{"compound": "TiNbSbO₆", "space_group": "P1̄, No. 2", "system": "negative charge carriers (e⁻)", "method": "HSE06+SOC", "Seebeck coefficient at 900 K and a carrier concentration of 1e+18 cm⁻³ [uV/K]": -840, "Seebeck coefficient at 900 K and a carrier concentration of 1e+19 cm⁻³ [uV/K]": -641, "Seebeck coefficient at 900 K and a carrier concentration of 1e+20 cm⁻³ [uV/K]": -443, "Seebeck coefficient at 900 K and a carrier concentration of 1e+21 cm⁻³ [uV/K]": -243}
{"compound": "La₆Si₂ON", "space_group": "Fm3̄m, No. 225", "method": "DFT (r2SCAN)", "imaginary dielectric function ε_2 (interband only) at 0.5 eV": 28, "imaginary dielectric function ε_2 (interband only) at 0.75 eV": 25, "imaginary dielectric function ε_2 (interband only) at 1 eV": 11, "imaginary dielectric function ε_2 (interband only) at 1.25 eV": 17, "imaginary dielectric function ε_2 (interband only) at 1.5 eV": 13, "imaginary dielectric function ε_2 (interband only) at 2 eV": 16}
{"compound": "Hf4Ir3Pd", "space_group": "Pm", "method": "DFT (r2SCAN)", "Hf-5d N(E_F) per eV per Hf atom": 0.89, "Ir-5d N(E_F) per eV per Ir atom": 0.27, "Pd-4d N(E_F) per eV per Pd atom": 0.18}
{"compound": "Pd₂AsSe", "space_group": "P2₁/c, No. 14", "method": "DFT (r2SCAN)", "a-axis length [Å]": 7.967, "unit-cell parameter b [Å]": 6.301, "length of lattice vector c [Å]": 5.823, "density [g/cm3]": 8.385, "average nearest-neighbor distance [Å]": 2.514, "∠(a, c) of the conventional cell [deg]": 96.35}
{"compound": "Sr₂Ge₃O₈", "space_group": "C2/m, No. 12", "system": "substitutional carbon impurity at the oxygen site, site 4i at 0.09 0 0.4", "method": "hybrid DFT (HSE06)", "transition level ε(4+/2+) measured from the VBM [eV]": 2.77, "transition level ε(4+/2+) measured down from the CBM [eV]": 1.89, "transition level ε(2+/+) measured from the VBM [eV]": 2.77, "transition level ε(2+/+) measured down from the CBM [eV]": 1.89, "transition level ε(-/2-) measured from the VBM [eV]": 3.82, "transition level ε(-/2-) measured down from the CBM [eV]": 0.84}
{"compound": "In5Al3PSb7", "space_group": "Pmm2", "system": "on the lattice of Ga5Al3PSb7", "method": "DFT (PBEsol)", "remark": "doubtful", "effective mass of electrons [mₑ]": 0.21}
{"compound": "Sc₄CuAl₃", "space_group": "P4/mmm, No. 123", "method": "DFT (r2SCAN)", "Sc-3d N(E_F) per eV per Sc atom": 0.84, "Cu-3d N(E_F) per eV per Cu atom": 0.19, "Al-3p N(E_F) per eV per Al atom": 0.21}
{"compound": "Hf₂MoIn", "space_group": "P4/mmm, No. 123", "method": "hybrid DFT (HSE06)", "elastic stiffness constant C13 [GPa]": 93.92, "elastic stiffness constant C33 [GPa]": 170.0, "elastic stiffness constant C44 [GPa]": 61.36, "polycrystalline Poisson's ratio ν (Hill average)": 0.299, "longitudinal wave speed c_L in a polycrystal [km/s]": 4.254, "transverse elastic wave velocity in the polycrystal [km/s]": 2.277}
{"compound": "GaVO₄", "space_group": "Pnc2, No. 30", "method": "DFT (r2SCAN)", "absolute value of the nuclear quadrupole coupling constant of vanadium [MHz]": 8.07, "highest ν_NQR(V) [MHz]": 1.55}
{"compound": "TlMgGaO₄", "space_group": "R3m, No. 160", "method": "DFT (r2SCAN)", "hole effective mass in the ab plane [mₑ]": 2.5, "effective hole mass along the crystallographic c axis [mₑ]": 12}
{"compound": "ilmenite-type LiAsO₃", "space_group": "R3̄, No. 148", "method": "DFT (r2SCAN)", "E above hull [meV per atom]": 0.0, "cohesive energy (E_coh) [eV/atom]": 4.31, "density [g/cm3]": 4.54, "measured": "LiAsO3 (C2/c): density 3.66 g/cm³ (single crystal, pycnometry)"}
{"compound": "C₁₀H₈O₈Zn", "space_group": "C2/c, No. 15", "method": "r2SCAN+rVV10", "cell volume per atom [A^3/atom]": 9.4}
{"compound": "Si₃BP₅", "space_group": "C222, No. 21", "method": "r2SCAN+rVV10", "net magnetic moment μ [μ_B/atom]": 0.00}
{"compound": "zinc-blende GaP", "space_group": "F-43m", "system": "Cd on Ga's site next to a vacancy of P", "method": "hybrid DFT (HSE06)", "metastable transition level ε(2+/+) measured from the VBM [eV]": 0.49, "metastable transition level ε(2+/+) measured down from the CBM [eV]": 1.75, "metastable transition level ε(+/0) measured from the VBM [eV]": 0.10, "metastable donor ionization energy (+/0) [eV]": 2.14}
{"compound": "Zr5Rh", "space_group": "P4/mmm", "method": "DFT (r2SCAN)", "shear modulus μ [GPa]": 43.3, "modulus of elasticity in tension [GPa]": 115, "Poisson's coefficient ν": 0.32, "density [g/cm3]": 7.26, "hydrostatic bulk modulus [GPa]": 107, "universal anisotropy index (5G_V/G_R + K_V/K_R − 6)": 0.62}
{"compound": "InAs₀.₉₃₇₅P₀.₀₆₂₅/InAs₀.₆₂₅P₀.₃₇₅ heterojunction, pseudomorphic on InAs₀.₉₃₇₅P₀.₀₆₂₅(001)", "method": "HSE06+SOC", "conduction-band offset (InAs₀.₆₂₅P₀.₃₇₅ minus InAs₀.₉₃₇₅P₀.₀₆₂₅) [eV]": 0.140, "valence-band offset (InAs₀.₉₃₇₅P₀.₀₆₂₅ minus InAs₀.₆₂₅P₀.₃₇₅) [eV]": 0.080, "calculated E_g(InAs₀.₉₃₇₅P₀.₀₆₂₅) [eV]": 0.357, "calculated E_g(InAs₀.₆₂₅P₀.₃₇₅) [eV]": 0.578}
{"compound": "PuS2", "space_group": "P4/nmm", "method": "DFT (r2SCAN)", "Pu-6d N(E_F) per eV per Pu atom": 0.028, "Pu-5f N(E_F) per eV per Pu atom": 0.53, "S-3p N(E_F) per eV per S atom": 0.21}
{"compound": "Rb3PS4", "space_group": "Pnma", "method": "r2SCAN+rVV10", "electron effective mass along b [mₑ]": 0.68, "effective mass of electrons along the crystallographic a axis [mₑ]": 2.2, "electron effective mass along c [mₑ]": 3.0}
{"compound": "Ni7Sn3", "space_group": "C2/m", "method": "DFT (r2SCAN)", "Fermi-level DOS including spin-orbit effects [per eV per atom]": 0.52}
{"compound": "CuAu-I InAlAs₂", "system": "arsenic-on-indium antisite defect", "method": "r2SCAN+rVV10 with HSE06 band edges", "remark": "further charges may be stable", "transition level ε(2+/+) measured from the VBM [eV]": 0.29, "transition level ε(2+/+) measured down from the CBM [eV]": 1.24, "transition level ε(+/0) measured from the VBM [eV]": 0.71, "donor ionization energy (+/0) [eV]": 0.82}
{"compound": "La₃Ni₄Ge₄", "space_group": "Immm, No. 71", "method": "DFT (r2SCAN)", "density [g/cm3]": 7.35}
{"compound": "P4/nmm WO₃(001) on a Pmc2₁ AlGaN₂(100) [wurtzite (11-20)] substrate", "method": "r2SCAN+rVV10", "interfacial work of separation [J/m²]": 0.893, "d_min (film–substrate) [Å]": 1.85, "interface dipole barrier [eV]": 0.286}
{"compound": "K₂Cu₃Ge₅O₁₄", "space_group": "P1̄, No. 2", "method": "hybrid DFT (HSE06)", "electronic part of the relative permittivity (ε_el)": 3.08, "optical index n": 1.76, "birefringence": 0.125, "reflectance in the transparent region below the gap": 0.075, "electronic dipole polarizability [Å³ per formula unit]": 31.9}
{"compound": "YRhInAl₄", "space_group": "P4/mmm, No. 123", "method": "DFT (r2SCAN)", "formation energy per atom [eV/atom]": -0.66}
{"compound": "Sr₃Al₂As₄", "space_group": "C2/c, No. 15", "system": "substitutional thulium impurity at the strontium site, site 4e at 0 0.1 0.25, in the growth that favours it most", "method": "r2SCAN+rVV10 with HSE06 band edges", "defect formation energy E^f for a mid-gap Fermi level [eV]": 0.70}
{"compound": "BaPt₃Ga₄", "space_group": "P4/mmm, No. 123", "method": "PET-OMAD-S (machine-learned potential)", "K_0 [GPa]": 94}
{"compound": "HgZn₃STe₃", "space_group": "P3m1, No. 156", "method": "PBEsol+U", "cell volume per atom [A^3/atom]": 26.7}
{"compound": "Ga₂Al₂N₃P", "space_group": "P3m1, No. 156", "system": "+1.6% biaxial strain in the (0001) plane", "method": "DFT (r2SCAN)", "a-axis length [Å]": 3.350, "length of lattice vector c [Å]": 10.76, "density [g/cm3]": 4.232, "average nearest-neighbor distance [Å]": 1.967, "minimum first-shell distance around Ga [Å]": 1.972, "longest Ga–neighbour distance in the first coordination sphere [Å]": 2.206}
{"compound": "Pm3̄m LaAlO₃(110) contacted by Fm3̄m NbN(100)", "method": "r2SCAN+rVV10 with HSE06 band edges", "remark": "this method failed a lab check: a barrier's change between two metals on one substrate", "n-type Schottky barrier [eV]": 0.700, "p-type Schottky barrier [eV]": 4.17}
{"compound": "MgTi₃N₄", "space_group": "Cmmm, No. 65", "method": "DFT (r2SCAN)", "reflectance at a wavelength of 450 nm [%]": 25, "reflectance at a wavelength of 550 nm [%]": 19, "reflectance at a wavelength of 633 nm [%]": 17, "reflectance at a wavelength of 650 nm [%]": 21}
{"compound": "Ag₂HfI₈", "space_group": "C2/m, No. 12", "method": "r2SCAN+rVV10", "mean atoms-in-molecules (AIM) basin volume for Ag [Å3]": 21.8, "mean atoms-in-molecules (AIM) basin volume for Hf [Å3]": 14.2, "mean atoms-in-molecules (AIM) basin volume for I [Å3]": 45.9}
{"compound": "Ag5BS4", "space_group": "Pmmn", "method": "DFT (r2SCAN)", "Ag-4d N(E_F) per eV per Ag atom": 0.006, "B-2p N(E_F) per eV per B atom": 0.00, "S-3p N(E_F) per eV per S atom": 0.021}